Computed values

| Crystal | Space group | Method | Remark | Total spin moment per formula unit [μB] |
|---|---|---|---|---|
| Cr2Br7Cl | Cm | PBEsol | another spin order may be lower | 4.0 |
| Ba1 Ni3 O7 | R-3 | r²SCAN+U | - | 0.00 |
| Cl1 S1 Ta1 | R3m | PBE | - | 0.00 |
| F7 In1 Te1 | P21 | r²SCAN+rVV10 | - | 0.00 |